triclinic C13H17NO2Se [P-1, No. 2]
functional: r²SCAN+rVV10
electron mass (at 23° from [110]): 3.6 m_e
electron mass (at 7° from c): 6.6 m_e
electron mass (at 6° from [1−10]): 9.5 m_e

YSbO4 [P21/c]
functional: r2SCAN
electron mass (along b): 0.48 m_e
electron mass (at 2° from the normal to the ab plane): 0.56 m_e
electron mass (at 2° from a): 0.67 m_e

monoclinic Sr5N2Se2 [C2/m, No. 12]
functional: r²SCAN+rVV10
electron mass (at 10° from c): 0.23 m_e
electron mass (along b): 0.34 m_e
electron mass (at 10° from the normal to the bc plane): 0.39 m_e

K2AgVS4 [Fddd]
functional: r²SCAN+rVV10
electron mass (along b): 3.5 m_e
electron mass (along a): 4.0 m_e
electron mass (along c): 13 m_e

tetragonal LiAuGa2S4 [I-4, No. 82]
functional: r2SCAN
electron mass (in the ab plane): 0.22 m_e
electron mass (along c): 0.24 m_e

monoclinic MgMnP2O7 [P2_1/c, No. 14]
functional: r²SCAN+U
electron mass (at 19° from [101]): 0.49 m_e
electron mass (along b): 0.50 m_e
electron mass (at 3° from [10−1]): 0.53 m_e

monoclinic K2Sc2US6 [C2/m, No. 12]
functional: r²SCAN+rVV10
electron mass (at 2° from a): 12 m_e
electron mass (along b): 18 m_e

orthorhombic Zr3O3N2 [Cmc2_1, No. 36]
functional: r2SCAN
electron mass (along a): 0.63 m_e
electron mass (along b): 3.0 m_e
electron mass (along c): 6.7 m_e

rhombohedral ordered Cs0.25Na0.75NO3 [R32, No. 155]
functional: r2SCAN
electron mass (in the ab plane): 2.4 m_e
electron mass (along c): 4.5 m_e

K3GdGe3O8(OH)2 [Pnma]
functional: r2SCAN
electron mass (along b): 0.48 m_e
electron mass (along a): 0.48 m_e
electron mass (along c): 0.49 m_e

TlTiO(PO4) [Pnna]
functional: r2SCAN
electron mass (along b): 1.4 m_e
electron mass (along c): 3.5 m_e
electron mass (along a): 11 m_e

monoclinic bismuth oxide [Pm, No. 6]
functional: r2SCAN
electron mass (along b): 0.72 m_e
electron mass (at 8° from [101]): 1.1 m_e
electron mass (at 23° from [10−1]): 3.0 m_e

triclinic C20H22F4I2N4O2 [P-1, No. 2]
functional: r²SCAN+rVV10
electron mass (at 2° from a): 1.9 m_e
electron mass (at 3° from the normal to the ac plane): 4.0 m_e
electron mass (at 3° from the normal to the ab plane): 37 m_e

triclinic Sm2As4O9 [P-1, No. 2]
functional: r2SCAN
electron mass (at 26° from [110]): 1.3 m_e
electron mass (at 15° from the normal to the ab plane): 2.2 m_e
electron mass (at 19° from [1−10]): 4.2 m_e

monoclinic Rb2SrUS4 [P2/m, No. 10]
functional: r²SCAN+rVV10
electron mass (at 2° from a): 1.7 m_e
electron mass (along b): 2.2 m_e

rhombohedral Rb4MnBr6 [R-3c, No. 167]
functional: r²SCAN+U+rVV10
electron mass (in the ab plane): 0.40 m_e
electron mass (along c): 0.37 m_e

triclinic C6H10O3 [P-1, No. 2]
functional: r²SCAN+rVV10
electron mass (at 15° from the normal to the ab plane): 3.5 m_e
electron mass (at 22° from a): 5.9 m_e
electron mass (at 16° from [110]): 14 m_e

triclinic C14H14N4O2 [P-1, No. 2]
functional: r²SCAN+rVV10
electron mass (normal to the bc plane): 6.2 m_e
electron mass (along b): 9.4 m_e
electron mass (normal to the ab plane): 27 m_e

monoclinic C14H15NO7 [P2_1, No. 4]
functional: r²SCAN+rVV10
electron mass (along a): 1.5 m_e

triclinic Mg3Ti9O20 [P1, No. 1]
functional: r²SCAN+U
electron mass (at 29° from the normal to the bc plane): 3.8 m_e
electron mass (normal to the ab plane): 14 m_e
electron mass (at 22° from b): 30 m_e

CuGaSiSe4 [I-4]
functional: r2SCAN
electron mass (in the ab plane): 0.19 m_e
electron mass (along c): 0.48 m_e

monoclinic (CH3NH3)2NaRuBr6 [C2/m, No. 12]
functional: r²SCAN+rVV10
electron mass (along b): 2.2 m_e
electron mass (along a): 12 m_e
electron mass (along c): 25 m_e

monoclinic Ac2CuP2O [C2/m, No. 12]
functional: r2SCAN
electron mass (at 3° from a): 0.22 m_e
electron mass (along b): 0.45 m_e
electron mass (at 3° from the normal to the ab plane): 1.1 m_e

SrCa2F7 [Cm]
functional: r2SCAN
electron mass (along a): 27 m_e

monoclinic Ti3OCl7 [Cm, No. 8]
functional: r²SCAN+U+rVV10
electron mass (along b): 40 m_e
electron mass (normal to the bc plane): 46 m_e

trigonal ordered W0.5Mo0.5Te0.5Se1.5 [P3m1, No. 156]
functional: r²SCAN+rVV10
electron mass (in the ab plane): 0.51 m_e

triclinic C12H10Cd2N16 [P-1, No. 2]
functional: r²SCAN+rVV10
electron mass (at 7° from [10−1]): 24 m_e
electron mass (at 12° from b): 39 m_e

orthorhombic CHCuN7 [P2_12_12_1, No. 19]
functional: r²SCAN+rVV10
electron mass (along b): 2.7 m_e
electron mass (along a): 19 m_e

rhombohedral perovskite BiAlO3
functional: r2SCAN
electron mass (in the ab plane): 0.39 m_e
electron mass (along c): 0.38 m_e

CsMnRuCl6 [P312]
functional: r²SCAN+U+rVV10
electron mass (in the ab plane): 7.6 m_e
electron mass (along c): 40 m_e

tetragonal tin(II) oxysulfate [P-42_1c, No. 114]
functional: r2SCAN
electron mass (in the ab plane): 2.4 m_e
electron mass (along c): 12 m_e

C7H18N2O6 [P21]
functional: r²SCAN+rVV10
electron mass (at 4° from c): 27 m_e
electron mass (along b): 45 m_e